compound  symmetry  method  result
Rb2GdInO4  P-3m1  r²SCAN  electron eff. mass (ab plane) 0.37 m_0; conduction-band effective mass along c 1.7 m_0
C4H17N8O4PS2  P-1  r2SCAN+rVV10  effective mass of electrons at an angle of 8° to [1−10] 1.5 m_0; effective mass of electrons at an angle of 6° to [110] 18 m_0
Sr2TeSe  P4/mmm  r2SCAN+rVV10  electron eff. mass (ab plane) 0.31 m_0; conduction-band effective mass along c 0.61 m_0
K3Np2PuSe6  C2/m  r2SCAN+rVV10  electron effective mass at 8° from the a axis 5.3 m_0; b-axis electron effective mass 18 m_0; effective electron mass at 8° to the ab-plane normal 31 m_0
SrMn2As2  I4/mmm  r²SCAN  electron eff. mass (ab plane) 1.0 m_0; conduction-band effective mass along c 0.51 m_0
Rb2NbS3  P-1  r2SCAN+rVV10  effective mass of electrons at an angle of 15° to [1−1−1] 1.3 m_0; effective mass of electrons at an angle of 9° to [110] 3.5 m_0; effective mass of electrons at an angle of 15° to [1−11] 4.7 m_0
Ag3IrO4  P4122  r²SCAN  electron eff. mass (ab plane) 11 m_0; conduction-band effective mass along c 1.5 m_0
Li3YSc2Se6  C2/m  r²SCAN  b-axis electron effective mass 0.51 m_0; electron effective mass at 9° from the a axis 0.55 m_0; effective electron mass at 9° to the ab-plane normal 0.78 m_0
BaPb2Br6  P-31m  r2SCAN+rVV10  electron eff. mass (ab plane) 0.49 m_0; conduction-band effective mass along c 1.2 m_0
Ce3BiO4Cl4  Pmm2  r2SCAN+U  electron effective mass along a 2.0 m_0; b-axis electron effective mass 2.2 m_0; conduction-band effective mass along c 16 m_0
Hg2Te2O7  C2/c  r²SCAN  b-axis electron effective mass 1.2 m_0; effective mass of electrons at an angle of 2° to [101] 1.3 m_0; effective mass of electrons at an angle of 4° to [10−1] 2.6 m_0
K4TlBr5  Immm  r2SCAN+rVV10  b-axis electron effective mass 0.19 m_0; electron effective mass along a 1.9 m_0; conduction-band effective mass along c 30 m_0
Sr2CeNpP4  P2/m  r2SCAN+rVV10  electron effective mass in a direction tilted 2 degrees from the c axis 13 m_0; electron effective mass at 2° from the normal to the bc plane 27 m_0; b-axis electron effective mass 40 m_0
Yb(O2)F2  C2/m  r2SCAN+rVV10  effective electron mass at 16° to the ab-plane normal 2.5 m_0; b-axis electron effective mass 21 m_0
double perovskite Sr2GdNbO6  -  r²SCAN  b-axis electron effective mass 0.78 m_0; electron effective mass at 3° from the a axis 0.91 m_0; effective electron mass at 3° to the ab-plane normal 1.1 m_0
Ba2RhTaO6  P63/mmc  r²SCAN  electron eff. mass (ab plane) 4.8 m_0; conduction-band effective mass along c 1.7 m_0